Simulation summary

| Formula | Space group | System | Functional | Remark | Number of unpaired electrons outside 4f shells in charge state +3 | Number of unpaired electrons outside 4f shells in charge state +2 | Number of unpaired electrons outside 4f shells in charge state +1 | Number of unpaired electrons outside 4f shells in charge state -1 | Number of unpaired electrons outside 4f shells in charge state -2 | Number of unpaired electrons outside 4f shells in charge state -3 |
|---|---|---|---|---|---|---|---|---|---|---|
| DyMoO4Cl | C2/m | Dy on Mo's site | r2SCAN with HSE06 band edges | further charges may be stable | 0.00 | 1 | 0.00 | 0.00 | 1 | 0.00 |